First-principles data

KUWO6 [Imma] by r2SCAN+U shifted to the HSE06 gap -> refractive index at 589 nm (along a) 2.08, refractive index at 589 nm (along b) 2.11, refractive index at 589 nm (along c) 2.11
MAX-phase Nb2GeC by DFT-r2SCAN -> interband ε2 (3 eV) 17, interband ε2 (5 eV) 11